- α-Fe2O3 (space group R-3c): HSE06 theoretical Eg (direct) 3.45 eV [expt.: smallest direct gap 2.58 eV (corundum, photoelectrochemical spectral response)]
- ScVO2Br2 (space group Pmm2): HSE06 largest sphere-integrated V moment magnitude 1.56 μB
- Yb3Ge5–InGaAs2(001) interface: r2SCAN with HSE06 band edges (remark: this method failed a lab check: a barrier's change between two contacts on one III–V crystal; this method failed a lab check: a barrier's change between two nitrides or other such compounds on Si or Ge) n-type Schottky barrier height -0.48 eV, p-type Schottky barrier height 0.99 eV
- Ba4CaS5 (space group R-3m), (10-17) surface, ending in half a plane of Ca over S: r2SCAN+rVV10 change in distance of the outermost Ca atoms from the slab midplane on relaxation -0.56 Å
- orthorhombic Ir2PdBiO6 (space group Cmmm): r²SCAN D_calc 10.89 g/cc, crystal binding energy relative to isolated atoms 4.66 eV per atom, Fermi-level density of states 0.443 per eV per atom
- rhombohedral Al3CoTa2 (space group R-3m), neutral cobalt vacancy, supercell size: 24 atoms, reference: pure elements: PET-OMat-S (machine-learned potential) formation energy 1.68 eV
- Ga4PN2Sb (space group I-4): MACE-MPA-0 (machine-learned potential) Debye temperature from elastic constants 305.6 K
- SrCaO2 (space group R-3m), 1 + 1 superlattice: rigid-ion Morse (force field) cell volume per atom 15.2 Å³ per atom
- trigonal CoMo2VP4 (space group P-3m1): r²SCAN closest Co–P contact distance 2.24 Å, closest V–P contact distance 2.42 Å, closest Mo–P contact distance 2.45 Å
- rock-salt mercury selenide: optB88-vdW theoretical band gap Eg 0.00 eV [expt.: HgSe (F-43m): band gap 0.0 eV (zero-gap material)]
- rhombohedral Ag3BaSi (space group R3m): PBEsol+SOC (remark: doubtful: it includes the strain energy of another functional's geometry) formation energy from the elements -0.18 eV per atom
- orthorhombic MnTa5 (space group Cmmm), (001)-plane biaxial strain: -1.5%: optB88-vdW density of states within about 0.2 eV of the Fermi energy 0.988 states/eV per atom
- tetragonal Au4Pd4Mn (space group I4/mmm): r²SCAN L* 79, a* value 1, CIELAB b* 2, C*ab 2
- monoclinic Cd(C4H4N2)(SCN)2 (space group P21/m): r2SCAN+D4 D_calc 2.19 g/cc, ΔE vs. competing phases 253 meV per atom
- monoclinic ErNaO2 (space group C2/c): r²SCAN DOS effective mass md* of the conduction band 0.42 m_e, effective density of states in the conduction band at 300 K 6.8e+18 per cm³, E_CB2 − E_CB1 0.23 eV
- rhombohedral CdTl3Na3Cl8 (space group R-3m): r2SCAN+rVV10 principal EFG component Vzz at the Cd site 0.96 ×10²¹ V/m², asymmetry parameter η of the Cd EFG tensor 0.00
- orthorhombic CdAu2GeS4 (space group Pmn21), (100)-plane biaxial strain: +1.6%: r²SCAN (remark: doubtful) hole conductivity effective mass (directional harmonic mean) 0.757 m_e
- Ca3PN (space group Pm-3m), holes: HSE06 with spin–orbit coupling Seebeck coefficient (1e+18 cm⁻³ doping, 600 K) 559 μV/K, Seebeck coefficient (1e+19 cm⁻³ doping, 600 K) 363 μV/K, Seebeck coefficient (1e+20 cm⁻³ doping, 600 K) 180 μV/K, Seebeck coefficient (1e+21 cm⁻³ doping, 600 K) 59 μV/K
- tetragonal Zn2Ba2AsSbF2 (space group P4mm), uniaxial ε_[100] = -1.5%, ε⊥ = 0: HSE06 theoretical direct band gap 0.530 eV, total energy per atom referenced to zero strain 1.710 meV per atom, stress along the uniaxial loading direction (positive for tension) -1.619 GPa
- HfTi3 (space group P63/mmc): r²SCAN net spin moment 0.00 μB per atom
- LiRhIn2 (space group Fm-3m): r²SCAN critical temperature for superconductivity with Coulomb parameter μ* = 0.10 0.33 K, critical temperature for superconductivity with Coulomb parameter μ* = 0.16 0.00 K
- monoclinic Ho2CeNa3S6 (space group C2/m): r²SCAN (remark: 4f levels left out) distance to the convex hull 6 meV per atom, D_calc 4.36 g/cc, net magnetisation (Ho-4f moments not included) 0.00 μB per formula unit
- triclinic SnCu2BaSeS3 (space group P1): r2SCAN+rVV10 elastic constant C44 20.8 GPa, elastic constant C55 18.9 GPa, elastic constant C66 17.8 GPa, elastic constant C14 8.4 GPa, elastic constant C15 3.8 GPa, elastic constant C16 7.5 GPa
- monoclinic PuULa2N6 (space group P21/c): r2SCAN shifted to the HSE06 gap theoretical excess of the optical onset over the energy gap 0.11 eV, absorption threshold for vertical transitions at α = 10 μm⁻¹ 2.55 eV, direct absorption coefficient at 589 nm 3.0 per μm, ideal PCE at 0.5 μm absorber thickness (direct transitions only) 21.0 %